IrCoMn2Ti2Si2 (space group P-4m2), (101) facet, terminated by 2 Ti over CoIr; DFT-r2SCAN; E_vac − EF 3.4 eV
Cu3PdLa2P4 (space group P-4m2); DFT-r2SCAN; worst-axis ρ0λ 55.5 ×10⁻¹⁶ Ω m²
AgAuIn4 (space group P4/mmm); DFT-PBEsol; mean atomic volume 23 A^3/atom
Bi2Ca2Ba (space group P-3m1); r2SCAN+rVV10 and r2SCAN; frequency ω of the strongest infrared-active mode 159 1/cm; maximum IR mode intensity 398 km/mol; sum of IR intensities 799 km/mol; max. polar LO freq. 180 1/cm
MgZnO2 (space group P3m1), neutral Mg vacancy, Mg-rich; DFT-r2SCAN; energy of formation 8.8 eV
C16H14IN5 (space group P2_1); r2SCAN+rVV10; mean atomic volume 11 A^3/atom
Cs5AuS2Se (space group P4/mmm); r2SCAN+D4; me* 0.46 m0
Zn2YbSb2 (space group P-3m1), holes; r2SCAN with spin–orbit coupling (remark: The undoped crystal's own electrons and holes change the coefficient by 10 μV/K or more up to 10²¹ per cm³ at 300 K, up to 10²¹ at 600 K and up to 10²¹ at 900 K, and the second set's often at heavier doping and lower temperature too. Those values, of which some even have their sign reversed, hang on the overlap, and on giving electrons and holes the same relaxation time. r2SCAN can close a real gap); Seebeck coefficient S at T = 600 K and doping concentration 1e+18 cm⁻³ -63 μV K⁻¹; Seebeck coefficient S at T = 600 K and doping concentration 1e+19 cm⁻³ -63 μV K⁻¹; Seebeck coefficient S at T = 600 K and doping concentration 1e+20 cm⁻³ -64 μV K⁻¹; Seebeck coefficient S at T = 600 K and doping concentration 1e+21 cm⁻³ -70 μV K⁻¹